First-principles data

RbIrF6 (space group R-3m); r2SCAN shifted to the HSE06 gap; refractive index at 589 nm (across c): 1.66; refractive index at 589 nm (along c): 1.64
Sr2Pt3Sn4Ge (space group P-4m2); r²SCAN; quadrupole coupling size (Ge): 67.4 MHz; highest NQR line (Ge): 11.2 MHz